Computed values

HfMn3Rh4 [Im-3m] was studied in r2SCAN meta-GGA, where its crystal density equals 10.58 g/cm^3, its formation energy with respect to competing phases equals -32 meV per atom, its energy of cohesion equals 5.38 eV per atom and its total density of states (TDOS) at E<sub>F</sub> equals 0.49 per eV per atom.
Within r2SCAN meta-GGA, KSn<sub>2</sub>H [P3m1] is found to have a crystal density of 4.02 g/cm^3 and an energy of cohesion of 2.63 eV per atom.
K<sub>3</sub>AgNiO<sub>3</sub> [I4mm] was studied in r2SCAN meta-GGA, where its max. atomic moment equals 1.25 μ_B, its saturation magnetic polarisation J<sub>s</sub> equals 0.00 T and its energetic preference for ferromagnetism over the lowest-lying alternative ordering equals -7 meV per magnetic atom.
HfScN2 [P4/mmm] was studied in DFT (PBEsol), where its polycrystalline longitudinal elastic wave velocity v<sub>l</sub> equals 7.401 km/s, its isotropic aggregate V<sub>S</sub> equals 4.517 km/s and its θ<sub>D</sub>^el equals 664.1 K.